1. Eu$_4$PdPt (space group #12): HSE theoretical energy gap 0.00 eV
2. GeN$_2$Na$_2$ (space group #12): sX-LDA theoretical energy gap 1.00 eV